{"compound": "bismuth platinate pyrochlore", "method": "r2SCAN", "electron occupation of the 6s subshell per bismuth atom": 1.8, "normalized first moment of the occupied Bi 6s projected density of states about the VBM [eV]": -9.15, "electron occupation of the 6p subshell per bismuth atom": 1.3, "normalized first moment of the occupied Bi 6p projected density of states about the VBM [eV]": -4.85, "electron occupation of the 5d subshell per platinum atom": 7.6, "normalized first moment of the occupied Pt 5d projected density of states about the VBM [eV]": -4.37}
{"compound": "monoclinic SrAgVO4", "space_group": "P21/m, no. 11", "method": "r2SCAN", "electron occupation of the 4d subshell per silver atom": 9.9, "normalized first moment of the occupied Ag 4d projected density of states about the VBM [eV]": -1.53, "electron occupation of the 3d subshell per vanadium atom": 3.0, "normalized first moment of the occupied V 3d projected density of states about the VBM [eV]": -3.71, "electron occupation of the 2p subshell per oxygen atom": 4.9, "normalized first moment of the occupied O 2p projected density of states about the VBM [eV]": -2.65}
{"compound": "rhombohedral YScO2", "space_group": "R-3m, no. 166", "method": "r2SCAN", "electron occupation of the 4d subshell per yttrium atom": 1.3, "yttrium 4d band centre (filled states only, Fermi level at zero) [eV]": -5.51, "electron occupation of the 3d subshell per scandium atom": 1.5, "scandium 3d band centre (filled states only, Fermi level at zero) [eV]": -2.49, "electron occupation of the 2p subshell per oxygen atom": 4.9, "oxygen 2p band centre (filled states only, Fermi level at zero) [eV]": -5.37}
{"compound": "tetragonal Mg2IrCu", "space_group": "P4/mmm, no. 123", "method": "r2SCAN", "electron occupation of the 5d subshell per iridium atom": 8.6, "iridium 5d band centre (filled states only, Fermi level at zero) [eV]": -2.30, "electron occupation of the 3d subshell per copper atom": 9.8, "copper 3d band centre (filled states only, Fermi level at zero) [eV]": -3.17}
{"compound": "orthorhombic Nb3Ru5", "space_group": "Cmmm, no. 65", "method": "r2SCAN", "electron occupation of the 4d subshell per niobium atom": 4.0, "niobium 4d band centre (filled states only, Fermi level at zero) [eV]": -3.07, "electron occupation of the 4d subshell per ruthenium atom": 7.2, "ruthenium 4d band centre (filled states only, Fermi level at zero) [eV]": -2.74}
{"compound": "tetragonal Ba2Ag4Au3In", "space_group": "P-4m2, no. 115", "method": "r2SCAN", "electron occupation of the 5s subshell per indium atom": 1.6, "indium 5s band centre (filled states only, Fermi level at zero) [eV]": -5.22, "electron occupation of the 5p subshell per indium atom": 2.4, "indium 5p band centre (filled states only, Fermi level at zero) [eV]": -2.60}
{"compound": "hexagonal Hf5Al3", "space_group": "P63/mcm, no. 193", "method": "r2SCAN", "electron occupation of the 5d subshell per hafnium atom": 3.0, "hafnium 5d band centre (filled states only, Fermi level at zero) [eV]": -1.49, "electron occupation of the 3p subshell per aluminum atom": 2.5, "aluminum 3p band centre (filled states only, Fermi level at zero) [eV]": -2.02}
{"compound": "monoclinic K2BaUI8", "space_group": "P2/m, no. 10", "method": "r²SCAN+U", "electron occupation of the 3p subshell per potassium atom": 6.0, "normalized first moment of the occupied K 3p projected density of states about the VBM [eV]": -12.83, "electron occupation of the 5p subshell per barium atom": 6.0, "normalized first moment of the occupied Ba 5p projected density of states about the VBM [eV]": -12.48, "electron occupation of the 6d subshell per uranium atom": 2.4, "electron occupation of the 5f subshell per uranium atom": 2.8}
{"compound": "triclinic MgMn5Cr(PO4)6", "space_group": "P1, no. 1", "method": "r²SCAN+U", "electron occupation of the 2p subshell per oxygen atom": 5.1, "normalized first moment of the occupied O 2p projected density of states about the VBM [eV]": -3.76}
{"compound": "monoclinic La3Al2Ge4", "space_group": "C2/m, no. 12", "method": "r2SCAN", "electron occupation of the 5d subshell per lanthanum atom": 2.2, "lanthanum 5d band centre (filled states only, Fermi level at zero) [eV]": -2.43, "electron occupation of the 4f subshell per lanthanum atom": 0.2, "lanthanum 4f band centre (filled states only, Fermi level at zero) [eV]": -1.82, "electron occupation of the 3p subshell per aluminum atom": 1.9, "aluminum 3p band centre (filled states only, Fermi level at zero) [eV]": -4.20}
{"compound": "tetragonal Mg2Pt4ZnSi3", "space_group": "P-4m2, no. 115", "method": "r2SCAN", "electron occupation of the 5d subshell per platinum atom": 9.1, "platinum 5d band centre (filled states only, Fermi level at zero) [eV]": -4.63, "electron occupation of the 3d subshell per zinc atom": 10, "zinc 3d band centre (filled states only, Fermi level at zero) [eV]": -7.79, "electron occupation of the 3p subshell per silicon atom": 3.2, "silicon 3p band centre (filled states only, Fermi level at zero) [eV]": -4.61}
{"compound": "monoclinic Ba3AuAs", "space_group": "C2/m, no. 12", "method": "r²SCAN+rVV10", "electron occupation of the 5p subshell per barium atom": 6.0, "barium 5p band centre (filled states only, Fermi level at zero) [eV]": -14.39, "electron occupation of the 5d subshell per gold atom": 9.9, "gold 5d band centre (filled states only, Fermi level at zero) [eV]": -4.62, "electron occupation of the 4s subshell per arsenic atom": 1.8, "arsenic 4s band centre (filled states only, Fermi level at zero) [eV]": -9.97}
{"compound": "monoclinic HfMn2Pt8", "space_group": "C2/m, no. 12", "method": "r2SCAN", "electron occupation of the 5d subshell per hafnium atom": 2.9, "hafnium 5d band centre (filled states only, Fermi level at zero) [eV]": -3.77, "electron occupation of the 3d subshell per manganese atom": 5.5, "manganese 3d band centre (filled states only, Fermi level at zero) [eV]": -3.10, "electron occupation of the 5d subshell per platinum atom": 9.0, "platinum 5d band centre (filled states only, Fermi level at zero) [eV]": -3.45}
{"compound": "Sn2MoF8", "space_group": "P-1", "method": "r²SCAN+U+rVV10", "electron occupation of the 5s subshell per tin atom": 1.7, "normalized first moment of the occupied Sn 5s projected density of states about the VBM [eV]": -3.15, "electron occupation of the 5p subshell per tin atom": 0.8, "normalized first moment of the occupied Sn 5p projected density of states about the VBM [eV]": -3.75, "electron occupation of the 4d subshell per molybdenum atom": 3.4, "normalized first moment of the occupied Mo 4d projected density of states about the VBM [eV]": -3.94}
{"compound": "monoclinic AcFeN3", "space_group": "C2/m, no. 12", "method": "r2SCAN", "electron occupation of the 2p subshell per nitrogen atom": 3.6, "normalized first moment of the occupied N 2p projected density of states about the VBM [eV]": -5.20}
{"compound": "monoclinic Cu2HfTeSeS", "space_group": "C2/m, no. 12", "method": "r2SCAN", "electron occupation of the 3d subshell per copper atom": 9.7, "normalized first moment of the occupied Cu 3d projected density of states about the VBM [eV]": -2.96, "electron occupation of the 5d subshell per hafnium atom": 2.9, "electron occupation of the 5s subshell per tellurium atom": 1.7, "normalized first moment of the occupied Te 5s projected density of states about the VBM [eV]": -12.20, "electron occupation of the 5p subshell per tellurium atom": 4.6}